Calculated properties

We ran r²SCAN on Th3N4 [R-3m] (at T = 300 K) and found that its cubic anharmonic force as a percentage of the harmonic force at classical thermal displacements is 12, its four-phonon scattering as a percentage of all scattering of heat-carrying phonons is 10 and its Wigner coherence term as a percentage of total κ_L is 6.

When Cs substituting for K in KFeFCl2 [P4/mmm] (1 in 6) is calculated with r²SCAN, the lattice parameter a is 5.084 Å, the c-axis lattice parameter is 3.951 Å, the ⟨d⟩ from the doped site to its 22 NNs is 3.717 Å and the volumetric strain based on volume per atom is 1.692 %.

When an interstitial H atom in PbB4O7 [Pmn2_1] (at the chemical potential limit most favorable to the defect) is calculated with r²SCAN with HSE06 band edges, the midgap formation energy is 1.30 eV.

When AlGaCu6 [Pmm2] is calculated with r²SCAN, the abs. cross section per particle volume (small sphere in water, 400–700 nm) is 27 μm²/μm³ and the abs. cross section per particle volume (small sphere in water, 700–1350 nm) is 1.4 μm²/μm³.

We ran LDA on Al2WTi3 [P4/mmm] and found that its electronic density of states near the Fermi level (within about 0.4 eV) is 0.759 states/eV per atom.

When rocksaline WMgN2 is calculated with r²SCAN, the mass density is 10.13 g/cm³, the E_hull (compound itself excluded from the hull) is -198 meV atom⁻¹ and the cohesive energy (E_coh) is 5.89 eV/atom.

We ran r²SCAN with HSE06 band edges on Nb on Ti's site in Mg2Ti3O8 [P63mc] (remark: further charges may be stable) and found that its number of singly occupied orbitals in the +1 charge state is 0.00 and its number of singly occupied orbitals in the 0 charge state is 1.

When CdPb6TeO10 [C222_1] is calculated with HSE06, the calculated E_g is 3.06 eV.

We ran r²SCAN on B19 AuTi [Pmma] and found that its Ti 3d contribution to N(E_F) in states per eV per Ti atom is 1.11 and its Au 5d contribution to N(E_F) in states per eV per Au atom is 0.11.

When non-crystalline Si17.1Ta14O69 is calculated with r²SCAN (remark: a learned potential made the glass), the ΔE_f is -2.923 eV/atom.

When electron carriers in RuAsP [Pmn2_1] is calculated with HSE06 with spin–orbit coupling, the S (900 K, doping 1e+18 cm⁻³) is -510 uV/K, the S (900 K, doping 1e+19 cm⁻³) is -458 uV/K, the S (900 K, doping 1e+20 cm⁻³) is -267 uV/K and the S (900 K, doping 1e+21 cm⁻³) is -112 uV/K.

When GaAuCuMg [F-43m] is calculated with r²SCAN, the atomic volume is 15.4 Å3/atom.

We ran r²SCAN+rVV10 on La8As3Se5 [R-3m] and found that its shear modulus μ is 40.8 GPa, its E is 103 GPa, its Poisson coefficient is 0.27, its mass density is 6.27 g/cm³, its modulus of hydrostatic compression is 73.5 GPa and its universal anisotropy index (5G_V/G_R + K_V/K_R − 6) is 1.8.

When Mo3BaAs3 [P6_3/m] is calculated with r²SCAN, the occupation n_4p per As atom is 3.9 and the occupied As 4p band center relative to the Fermi level is -2.44 eV.

We ran r²SCAN+rVV10 on BaTlAsS4 [P2_1/m] and found that its √⟨u²⟩ per Cartesian component for Tl at 298 K is 0.185 Å, its √⟨u²⟩ per Cartesian component for Ba at 298 K is 0.134 Å, its √⟨u²⟩ per Cartesian component for As at 298 K is 0.126 Å and its √⟨u²⟩ per Cartesian component for S at 298 K is 0.146 Å.

We ran r²SCAN with spin–orbit coupling on electron carriers in BaP3 [C2/m] (remark: The undoped crystal's own electrons and holes change the coefficient by 10 μV/K or more up to 10¹⁹ per cm³ at 900 K, and the second set's often at heavier doping and lower temperature too. Those values hang on the gap, and on giving electrons and holes the same relaxation time. r2SCAN usually makes a gap too narrow. HSE06 gives these bands a gap of 1.16 eV) and found that its largest ratio of power factor to scattering time at 300 K is 5.1 ×10¹⁰ W/(m K² s), its largest ratio of power factor to scattering time at 600 K is 12 ×10¹⁰ W/(m K² s) and its largest ratio of power factor to scattering time at 900 K is 21 ×10¹⁰ W/(m K² s).

We ran r²SCAN shifted to the HSE06 gap with spin–orbit coupling on BiSrCs [P4/nmm] and found that its refractive index at 589 nm (E ⊥ c) is 3.30 and its index of refraction for c-polarized light (589 nm) is 3.23.

When ZnPd6Ni [P4/mmm] is calculated with r²SCAN, the cohesive energy (E_coh) is 3.99 eV/atom and the mass density is 11.09 g/cm³.

We ran r²SCAN+rVV10 on Rb4BrCl3 [Cmmm] and found that its energy above the ground-state hull is 8 meV atom⁻¹, its cohesive energy (E_coh) is 3.29 eV/atom and its mass density is 3.02 g/cm³.

We ran r²SCAN on Rh2NbYSb2 [Pmn2_1] and found that its mean energy of the longitudinal polar phonons is 27 meV.

When NaTi8O13 [P1] is calculated with r²SCAN+U, the average electron effective mass is 7.30 mₑ.

When LuTiSn [P4/nmm] is calculated with MACE-MPA-0 (machine-learned potential), the minimum optical phonon frequency ω_min at the Γ point (imaginary modes negative) is 51.54 1/cm.

When the (0001) Cu4Hf3Si2 surface [P-62m] (terminated by Hf3Cu over Cu3Si2 and, on the other side, terminated by Cu3Si2 over Hf3Cu) is calculated with r²SCAN, the surface energy averaged over both terminations is 2.45 J m⁻² and the average isotropic surface stress (positive = tensile) is 1.6 N/m.

When AlMnGe [Pnma] is calculated with r²SCAN, the relative change in magnetic moment per unit volumetric strain, (dM/M)/(dV/V) is 1.48 and the modulus of hydrostatic compression is 71.0 GPa.